tetragonal Mn2K3Cl7 (I4/mmm, #139) by r2SCAN+U+rVV10 => K/μ 2.19, P-wave velocity V_P 4.35 km/s, speed of sound (transverse waves) 2.32 km/s, average acoustic velocity 2.59 km/s, Debye temperature θ_D 259 K, lower limit of lattice thermal conductivity 0.56 W/(m·K)
tetragonal Rh5La2C3 (P4/mbm, #127) by r2SCAN (remark: metallic, and in good metals electrons carry most of the heat) => K/μ 2.79, P-wave velocity V_P 5.36 km/s, speed of sound (transverse waves) 2.64 km/s, average acoustic velocity 2.96 km/s, Debye temperature θ_D 351 K, lower limit of lattice thermal conductivity 0.94 W/(m·K)
monoclinic Ga10PtSr3O20 (C2/m, #12) by r2SCAN => K/μ 2.09, P-wave velocity V_P 5.62 km/s, speed of sound (transverse waves) 3.03 km/s, average acoustic velocity 3.39 km/s, Debye temperature θ_D 429 K, lower limit of lattice thermal conductivity 1.2 W/(m·K)
tetragonal MoInSbO6 (P42nm, #102) by r2SCAN => K/μ 2.35, P-wave velocity V_P 7.09 km/s, speed of sound (transverse waves) 3.70 km/s, average acoustic velocity 4.14 km/s, Debye temperature θ_D 538 K, lower limit of lattice thermal conductivity 1.5 W/(m·K)
Ba2CaPt7B2 (R-3m) by r2SCAN (remark: metallic, and in good metals electrons carry most of the heat) => K/μ 2.41, P-wave velocity V_P 3.92 km/s, speed of sound (transverse waves) 2.03 km/s, average acoustic velocity 2.27 km/s, Debye temperature θ_D 258 K, lower limit of lattice thermal conductivity 0.65 W/(m·K)
tetragonal Ga3InMg4Ba2 (P-4m2, #115) by r2SCAN (remark: metallic, and in good metals electrons carry most of the heat) => K/μ 2.00, P-wave velocity V_P 3.85 km/s, speed of sound (transverse waves) 2.11 km/s, average acoustic velocity 2.35 km/s, Debye temperature θ_D 233 K, lower limit of lattice thermal conductivity 0.50 W/(m·K)
tetragonal Ir9Rh2Fe (P4/mmm, #123) by r2SCAN (remark: metallic, and in good metals electrons carry most of the heat) => K/μ 1.69, P-wave velocity V_P 5.53 km/s, speed of sound (transverse waves) 3.18 km/s, average acoustic velocity 3.53 km/s, Debye temperature θ_D 437 K, lower limit of lattice thermal conductivity 1.1 W/(m·K)
Rh5AuIn4 (P4/mmm) by r2SCAN (remark: metallic, and in good metals electrons carry most of the heat) => K/μ 2.66, P-wave velocity V_P 4.69 km/s, speed of sound (transverse waves) 2.35 km/s, average acoustic velocity 2.64 km/s, Debye temperature θ_D 310 K, lower limit of lattice thermal conductivity 0.81 W/(m·K)